DFT results

Y2GeSe in R-3m was studied in r2SCAN+rVV10, where its G-modulus equals 47.8 GPa, its Young's modulus of elasticity equals 118 GPa, its Poisson ratio (ν) equals 0.23, its crystallographic density Dx equals 5.51 g/cm³, its B equals 72.5 GPa and its universal elastic anisotropy (AU) equals 0.59.
Within r2SCAN meta-GGA, Ba4O3F2 in C2/m is found to have a Fröhlich α (holes) of 12.2 and an average LO phonon energy of 44 meV.
P42/mcm AgTaF6(110) on Pm-3m PbTiO3(110) was studied in r2SCAN+rVV10 with HSE06 band edges, where its valence band offset Ev(AgTaF6) − Ev(PbTiO3) equals -0.84 eV and its conduction band offset Ec(AgTaF6) − Ec(PbTiO3) equals 1.65 eV.
Within Boltzmann equation in PET-MAD, on a structure that the potential relaxed and DFT didn't, CsK2ScTe3 in C2/m (temperature: 300) is found to have a mean LTC at 300 K (phonon Boltzmann equation, machine-learned force field) of 0.30 W/m·K, a κL along the highest-κL direction (BTE, MLIP, 300 K) of 0.38 W/m·K, a smallest eigenvalue of κ_lat (ML potential, phonon BTE, T = 300 K) of 0.22 W/m·K, a max-to-min anisotropy ratio of the phonon thermal conductivity at 300 K from BTE calculations with a machine-learned force field of 1.74, an average isotopically pure lattice thermal conductivity at 300 K (BTE, machine-learning potential) of 0.30 W/m·K and a phonon ⟨Γ/ω⟩ at 300 K (MLIP, BTE) of 6.44 %.
Within r2SCAN meta-GGA, Sr2RuIrSi2 in P-4m2 is found to have a strontium 4d density of states at the Fermi energy per eV per strontium atom of 0.52, a ruthenium 4d density of states at the Fermi energy per eV per ruthenium atom of 0.40, an iridium 5d density of states at the Fermi energy per eV per iridium atom of 0.19 and a silicon 3p density of states at the Fermi energy per eV per silicon atom of 0.22.
The (0 0 1) surface of C6H4Cl2CuN2S in P21/m (top layer 2 H, then half a plane of C and C2H2) was studied in r2SCAN+rVV10, where its cleavage energy per unit area equals 18.2 meV Å⁻² and its direction-averaged surface stress (tensile positive) equals 0.0 N/m.
Within r2SCAN meta-GGA, Ti3N in R-3c is found to have a Drude plasma frequency of 2.8 eV, a root-mean-square Fermi velocity of 0.23 ×10⁶ m/s, an Allen–Dynes logarithmically averaged phonon energy of 27 meV, a λ-weighted rms phonon frequency √⟨ω²⟩ of 33 meV, an electron-phonon coupling constant λ times mean square phonon energy of 630 meV² and a phonon energy at 50% of the integrated e-ph coupling strength λ of 26 meV.
Mg2Zn3O5 in R3m was studied in MACE-MPA-0 (machine-learned potential) (remark: without LO-TO splitting), where its highest-frequency Γ mode without LO–TO splitting equals 563 cm⁻¹.
Within r2SCAN meta-GGA, BaCaAu2In in I-4m2 is found to have a Ca quadrupolar coupling constant CQ (absolute value) of 2.42 MHz, a highest Ca NQR frequency of 0.519 MHz, a zz component of the In electric-field-gradient tensor in its principal axis system of -1.00 ×10²¹ V/m², a quadrupole asymmetry parameter for indium of 0.00, an In quadrupolar coupling constant CQ (absolute value) of 18.8 MHz and a highest In NQR frequency of 3.13 MHz.
WSbBi in I4/mmm (uniaxial ε_[001] = +1.6%, ε⊥ = 0) was studied in vdW-DF-C09, where its N(E) within ~0.2 eV of EF equals 0.441 states/eV per atom.
C16H14F2N2O2 in P-1 was studied in r2SCAN+rVV10, where its E_f equals -0.3 eV atom⁻¹.
Within r2SCAN meta-GGA, NaBaP3O6N3H3 in C2/m is found to have a B/G ratio of 1.96, a P-wave velocity VP of 5.08 km s⁻¹, a shear-wave speed cs of 2.80 km s⁻¹, an average speed of sound of 3.12 km s⁻¹, a Debye temp. of 408 K and a minimum lattice thermal conductivity of 1.1 W/m·K.
Within r2SCAN+U+rVV10, KSrMnCl6 in C2/c is found to have a nearest-neighbour bond length d(Mn–Cl) of 2.33 angstrom, a nearest-neighbour bond length d(Sr–Cl) of 2.81 angstrom and a nearest-neighbour bond length d(K–Cl) of 3.02 angstrom.
Within r2SCAN+rVV10, Nb2SeS3 in R-3m is found to have a 11 component of the elastic stiffness tensor in Voigt notation of 154 GPa, a 12 component of the elastic stiffness tensor in Voigt notation of 36.0 GPa, a 13 component of the elastic stiffness tensor in Voigt notation of 10.6 GPa, a 33 component of the elastic stiffness tensor in Voigt notation of 49.6 GPa, a 44 component of the elastic stiffness tensor in Voigt notation of 7.4 GPa and a 14 component of the elastic stiffness tensor in Voigt notation of -0.1 GPa.
Within r2SCAN meta-GGA, IrCu2 in C2/m is found to have a lowest zone-centre optic mode frequency (negative when imaginary) of 83.96 cm⁻¹.
Within r2SCAN+rVV10 with HSE06 band edges, ScGe(001) deposited on InSe(0001) [P63/mmc] (remark: this method failed a lab check: a barrier's change between two metals on one substrate) is found to have a Schottky barrier Φn of -0.243 eV and a Schottky barrier Φp of 1.36 eV.
double perovskite LiSm2OsO6 was studied in r2SCAN and HSE06, where its high-frequency dielectric constant ε∞ equals 4.62, its ionic dielectric constant ε_ion equals 13.6, its refractive index equals 2.15, its linear birefringence equals 0.072, its reflectance R (hν < Eg) equals 0.133 and its electronic polarizability equals 15.5 Å³ per formula unit.
Within HSE06 hybrid DFT, liberite (Li2BeSiO4) is found to have a theoretical band gap of 8.1 eV.
Within r2SCAN meta-GGA, MgTiRhAl in F-43m (remark: signs depend on the cell's orientation) is found to have an ionic Pockels tensor component r41^ion of -0.22 pm/V.
Within r2SCAN meta-GGA, Y3S3Cl in Pm-3m is found to have a lowest plasma energy ħω_p over all polarisations of 4.66 eV, a second-highest principal plasma energy divided by the highest of 1, an integrated solar absorptance A_sol of an optically flat surface of 48 %, a T_vis (daylight, 10 nm thick film) of 83 %, a plasmonic FOM (−Re ε/Im ε) at 633 nm of 0.00 and a R(633 nm) of 10 %.
Within PET-OMAD-S (machine-learned potential), Ta4Nb4NiPd3 in I4mm (under 6 GPa) is found to have an atomic volume of 16 Å³ per atom.
Within r2SCAN meta-GGA, VNi4Al3 in P4/mmm is found to have an atomic volume of 12 Å³ per atom.
Cs2RbPb2I7 in I4/mmm was studied in r2SCAN+rVV10, where its E_f equals -1.2 eV atom⁻¹.
Na2TbWO4(PO4) in Ibca was studied in r2SCAN shifted to the HSE06 gap, where its zero-frequency electronic refractive index equals 1.70, its high-frequency dielectric constant ε∞ equals 2.90, its RI at 589 nm equals 1.72, its zero-frequency electronic birefringence Δn(0) equals 0.041, its birefringence value (Δn) at λ = 589 nm equals 0.043 and its Abbe number equals 48.
Hf5Sn2B8 in P-3m1 was studied in r2SCAN meta-GGA (remark: with spin-orbit coupling), where its decomposition energy (negative if stable) equals 51 meV per atom.
Within r2SCAN meta-GGA, Al5AsSb4 in R3m (under 2 GPa) (remark: without LO-TO splitting) is found to have a highest-frequency Γ mode without LO–TO splitting of 373 cm⁻¹.
Within r2SCAN+rVV10, the (0001) surface of RbYbS2 in R-3m (ending in half a plane of Rb over S) is found to have a direction-averaged surface stress (tensile positive) of 0.1 N/m.
Zr3RhAu2Al3 in P-62m was studied in r2SCAN meta-GGA, where its atomic volume equals 18 Å³ per atom.
Within r2SCAN meta-GGA, BaZrOs3PtAl3 in Pmmn is found to have a theoretical band gap of 0.0 eV.
Within SCAN, Hf2MoPt in Fm-3m is found to have an atomic volume of 17 Å³ per atom.
Within r2SCAN meta-GGA, Ca3ScAlSb4 in P41 is found to have a crystallographic density Dx of 4.27 g/cm³, a decomposition energy (negative if stable) of 68 meV per atom and an energy of cohesion of 3.65 eV atom⁻¹.
Within DD-RSH-CAM, a N antisite on the Si site (N_Si) in alpha-CaSiN2 (8c (0.23, 0.52, 0.81)) (remark: further charges may be stable) is found to have a (+1/0) charge transition level above the VBM of 2.24 eV, a (+1/0) charge transition level below the CBM of 3.22 eV, a (0/-1) charge transition level above the VBM of 2.32 eV, a (0/-1) charge transition level below the CBM of 3.14 eV, a (-1/-2) charge transition level above the VBM of 2.88 eV and a (-1/-2) charge transition level below the CBM of 2.58 eV.